First-principles data

Ca<sub>5</sub>Ga<sub>6</sub>O<sub>14</sub> (space group Cmc2<sub>1</sub>, orthorhombic)
functional: DFT-r2SCAN
formation energy from the elements: -2.59 eV atom⁻¹

TiNb2CN2 (space group Cm)
functional: rev-vdW-DF2
remark: doubtful: it includes the strain energy of another functional's geometry
formation energy from the elements: -1.06 eV atom⁻¹

MgRh<sub>3</sub>B (space group Imm2, orthorhombic)
functional: DFT-r2SCAN
formation energy from the elements: -0.39 eV atom⁻¹

MgGeF<sub>6</sub> (space group Fm-3m, cubic)
functional: DFT-r2SCAN
formation energy from the elements: -3.13 eV atom⁻¹

Na<sub>2</sub>InGa<sub>3</sub>I<sub>6</sub> (space group C2/m, monoclinic)
functional: r²SCAN+rVV10
formation energy from the elements: -0.69 eV atom⁻¹

VNi4Pt (space group F-43m)
functional: DFT-r2SCAN
formation energy from the elements: -0.17 eV atom⁻¹

Zr<sub>2</sub>NbGe<sub>2</sub> (space group P4/mbm, tetragonal)
functional: DFT-r2SCAN
formation energy from the elements: -0.83 eV atom⁻¹

MnNiSe<sub>2</sub> (space group P-4m2, tetragonal)
functional: r²SCAN+rVV10
remark: doubtful: it relaxed to a cell whose proportions differ from the given one's by over 8%
formation energy from the elements: -0.51 eV atom⁻¹